DFT results

## monoclinic HfScY₂P₄ in P2/m
DFT-r2SCAN results
energy above hull: 5 meV/atom
cohesive energy: 5.74 eV/atom
states at Fermi level: 0.19 per eV per atom
unenhanced Sommerfeld coefficient: 3.68 mJ/(mol K²)
density: 5.35 g/cm³
formation energy with spin-orbit coupling: -1.721 eV/atom

## monoclinic Mo₁₀Rb₃O₃₀ in C2/m
r2SCAN+U results
energy above hull: 3 meV/atom
states at Fermi level: 0.013 per eV per atom
unenhanced Sommerfeld coefficient: 1.3 mJ/(mol K²)
density: 4.43 g/cm³

## monoclinic BeCe₂SiC in P2₁/m
DFT-r2SCAN results
energy above hull: 0.0 meV/atom
cohesive energy: 5.31 eV/atom
states at Fermi level: 1.08 per eV per atom
unenhanced Sommerfeld coefficient: 12.70 mJ/(mol K²)
density: 5.63 g/cm³

## tetragonal CoHf₂ in I4/mcm
DFT-r2SCAN results
energy above hull: 63 meV/atom
cohesive energy: 6.03 eV/atom
states at Fermi level: 0.67 per eV per atom
unenhanced Sommerfeld coefficient: 4.74 mJ/(mol K²)
density: 12.85 g/cm³
formation energy with spin-orbit coupling: -0.221 eV/atom

## rhombohedral Zn₂Ti₂C in R3̄m
DFT-r2SCAN results
energy above hull: 109 meV/atom
cohesive energy: 4.45 eV/atom
states at Fermi level: 0.38 per eV per atom
unenhanced Sommerfeld coefficient: 4.45 mJ/(mol K²)
density: 5.66 g/cm³

## tetragonal In₇MgSr₂ in P4̄m2
DFT-r2SCAN results
energy above hull: 4 meV/atom
cohesive energy: 2.63 eV/atom
states at Fermi level: 0.25 per eV per atom
unenhanced Sommerfeld coefficient: 6.0 mJ/(mol K²)
density: 5.85 g/cm³

## YPdGe2 in R-3m
DFT-r2SCAN results
energy above hull: 60 meV/atom
cohesive energy: 4.74 eV/atom
states at Fermi level: 0.29 per eV per atom
unenhanced Sommerfeld coefficient: 2.72 mJ/(mol K²)
density: 7.35 g/cm³

## monoclinic Bi₆ThCe₂Sr₃ in C2/m
r2SCAN+rVV10 results
energy above hull: 45 meV/atom
cohesive energy: 4.03 eV/atom
states at Fermi level: 0.27 per eV per atom
unenhanced Sommerfeld coefficient: 7.7 mJ/(mol K²)
density: 7.73 g/cm³
formation energy with spin-orbit coupling: -1.032 eV/atom

## TbS in Fm-3m
DFT-r2SCAN results
energy above hull: 0.0 meV/atom
states at Fermi level: 0.42 per eV per atom
unenhanced Sommerfeld coefficient: 2.00 mJ/(mol K²)
density: 7.47 g/cm³
observed: density = 7.56 g/cm³ (NaCl type)

## monoclinic Al₁₁Zn₁₈ in Cm
DFT-r2SCAN results
energy above hull: 103 meV/atom
cohesive energy: 2.17 eV/atom
states at Fermi level: 0.29 per eV per atom
unenhanced Sommerfeld coefficient: 19.7 mJ/(mol K²)
density: 5.34 g/cm³

## rhombohedral Al₆CuLa₂Si₄ in R3̄m
DFT-r2SCAN results
energy above hull: 3 meV/atom
cohesive energy: 4.41 eV/atom
states at Fermi level: 0.24 per eV per atom
unenhanced Sommerfeld coefficient: 7.4 mJ/(mol K²)
density: 3.87 g/cm³

## tetragonal Bi₄Y₅Se in I4/m
r2SCAN+rVV10 results
energy above hull: 9 meV/atom
cohesive energy: 4.77 eV/atom
states at Fermi level: 0.23 per eV per atom
unenhanced Sommerfeld coefficient: 5.4 mJ/(mol K²)
density: 7.61 g/cm³
formation energy with spin-orbit coupling: -1.294 eV/atom

## orthorhombic Ni₃LiGe in Cmcm
DFT-r2SCAN results
energy above hull: 35 meV/atom
cohesive energy: 4.11 eV/atom
states at Fermi level: 0.45 per eV per atom
unenhanced Sommerfeld coefficient: 5.35 mJ/(mol K²)
density: 7.79 g/cm³

## cubic BiPdMg in F4̄3m
DFT-r2SCAN results
energy above hull: 0.0 meV/atom
cohesive energy: 3.20 eV/atom
states at Fermi level: 0.37 per eV per atom
unenhanced Sommerfeld coefficient: 2.61 mJ/(mol K²)
density: 8.36 g/cm³
formation energy with spin-orbit coupling: -0.465 eV/atom

## monoclinic VNbS₅ in P2₁/m
r2SCAN+rVV10 results
energy above hull: 0.0 meV/atom
cohesive energy: 4.89 eV/atom
states at Fermi level: 0.27 per eV per atom
unenhanced Sommerfeld coefficient: 4.48 mJ/(mol K²)
density: 3.82 g/cm³

## tetragonal PdNi₂Sc in P4/mmm
DFT-r2SCAN results
energy above hull: 54 meV/atom
cohesive energy: 4.86 eV/atom
states at Fermi level: 0.79 per eV per atom
unenhanced Sommerfeld coefficient: 7.44 mJ/(mol K²)
density: 8.24 g/cm³